When Be$_2$HgCd$_2$Se$_5$ (space group R3m, no. 160) is calculated with GGA-PBEsol, the θ$_D$ from elastic constants is 215.2 K.

When Al$_2$PtTi (space group P4/mmm, no. 123) is calculated with r²SCAN, the θ$_D$ from elastic constants is 420.4 K.

We ran HSE on Ga$_3$V$_2$ (space group C2/m, no. 12) and found that its θ$_D$ from elastic constants is 466.5 K.

When BiCuSrTe$_3$ (space group P2$_1$/m, no. 11) is calculated with GGA-PBEsol, the θ$_D$ from elastic constants is 173.3 K.

When GeTiO$_4$ (space group P2/c, no. 13) is calculated with r²SCAN, the θ$_D$ from elastic constants is 748.3 K.

We ran r²SCAN on Zn$_5$Mo (space group Cmmm, no. 65) and found that its θ$_D$ from elastic constants is 386.7 K.

When Hf$_2$Sc$_2$O$_5$Se$_2$ (space group I4/mmm, no. 139) is calculated with GGA-PBEsol, the θ$_D$ from elastic constants is 371.7 K.

When ZrTiSb (space group I4mm, no. 107) is calculated with GGA-PBEsol, the θ$_D$ from elastic constants is 360.6 K.

We ran GGA-PBEsol on CdRb$_3$H$_5$ (space group I4/mcm, no. 140) and found that its θ$_D$ from elastic constants is 212.6 K.